First-principles data

| formula | symmetry | method | result |
|---|---|---|---|
| Ba2ZnTeO6 | Fm-3m | r2SCAN | Ba root mean square displacement (1D RMSD) at 298 K 0.074 Å; Zn root mean square displacement (1D RMSD) at 298 K 0.083 Å; Te root mean square displacement (1D RMSD) at 298 K 0.055 Å; O root mean square displacement (1D RMSD) at 298 K 0.087 Å |
| Cs3NiF7 | P4/mbm | r²SCAN+U | Cs root mean square displacement (1D RMSD) at 298 K 0.154 Å; Ni root mean square displacement (1D RMSD) at 298 K 0.115 Å; F root mean square displacement (1D RMSD) at 298 K 0.165 Å |
| K2Mn(SeO4)2·2H2O | P-1 | r²SCAN+U | K root mean square displacement (1D RMSD) at 298 K 0.153 Å; Mn root mean square displacement (1D RMSD) at 298 K 0.112 Å; H root mean square displacement (1D RMSD) at 298 K 0.192 Å; Se root mean square displacement (1D RMSD) at 298 K 0.112 Å; O root mean square displacement (1D RMSD) at 298 K 0.149 Å |
| tetragonal pentamolybdenum trisilicide | - | r2SCAN | Mo root mean square displacement (1D RMSD) at 298 K 0.056 Å; Si root mean square displacement (1D RMSD) at 298 K 0.064 Å |
| Sr4OBr6 | P63mc | r²SCAN+rVV10 | Sr root mean square displacement (1D RMSD) at 298 K 0.119 Å; O root mean square displacement (1D RMSD) at 298 K 0.105 Å; Br root mean square displacement (1D RMSD) at 298 K 0.130 Å |
| BiInTeO6 | P-31c | r2SCAN | Bi root mean square displacement (1D RMSD) at 298 K 0.080 Å; In root mean square displacement (1D RMSD) at 298 K 0.077 Å; Te root mean square displacement (1D RMSD) at 298 K 0.061 Å; O root mean square displacement (1D RMSD) at 298 K 0.089 Å |
| bismuth oxide fluoride | Pnma | r²SCAN+rVV10 | Bi root mean square displacement (1D RMSD) at 298 K 0.083 Å; O root mean square displacement (1D RMSD) at 298 K 0.092 Å; F root mean square displacement (1D RMSD) at 298 K 0.130 Å |
| BaAs2O6 | P6_3/mcm | r2SCAN | Ba root mean square displacement (1D RMSD) at 298 K 0.082 Å; As root mean square displacement (1D RMSD) at 298 K 0.064 Å; O root mean square displacement (1D RMSD) at 298 K 0.081 Å |
| Sr3(BO3)P | P63/mmc | r2SCAN | Sr root mean square displacement (1D RMSD) at 298 K 0.091 Å; B root mean square displacement (1D RMSD) at 298 K 0.078 Å; P root mean square displacement (1D RMSD) at 298 K 0.098 Å; O root mean square displacement (1D RMSD) at 298 K 0.093 Å |
| SrAgScS3 | P2_1/m | r2SCAN | Ag root mean square displacement (1D RMSD) at 298 K 0.154 Å; Sr root mean square displacement (1D RMSD) at 298 K 0.109 Å; Sc root mean square displacement (1D RMSD) at 298 K 0.092 Å; S root mean square displacement (1D RMSD) at 298 K 0.100 Å |
| YAgW2O8 | P2/c | r2SCAN | Ag root mean square displacement (1D RMSD) at 298 K 0.113 Å; Y root mean square displacement (1D RMSD) at 298 K 0.095 Å; W root mean square displacement (1D RMSD) at 298 K 0.080 Å; O root mean square displacement (1D RMSD) at 298 K 0.108 Å |
| FrLiPo | P4/nmm | r²SCAN+rVV10 | Fr root mean square displacement (1D RMSD) at 298 K 0.160 Å; Li root mean square displacement (1D RMSD) at 298 K 0.172 Å; Po root mean square displacement (1D RMSD) at 298 K 0.139 Å |
| RbCr5S8 | C2/m | r2SCAN | Rb root mean square displacement (1D RMSD) at 298 K 0.166 Å; Cr root mean square displacement (1D RMSD) at 298 K 0.075 Å; S root mean square displacement (1D RMSD) at 298 K 0.079 Å |
| ruthenium monoboride | Immm | r2SCAN | Ru root mean square displacement (1D RMSD) at 298 K 0.048 Å; B root mean square displacement (1D RMSD) at 298 K 0.066 Å |
| K(NH3)2NH2 | C2221 | r²SCAN+rVV10 | K root mean square displacement (1D RMSD) at 298 K 0.157 Å; N root mean square displacement (1D RMSD) at 298 K 0.175 Å; H root mean square displacement (1D RMSD) at 298 K 0.247 Å |
| hexagonal trinickel nitride | - | r2SCAN | Ni root mean square displacement (1D RMSD) at 298 K 0.073 Å; N root mean square displacement (1D RMSD) at 298 K 0.069 Å |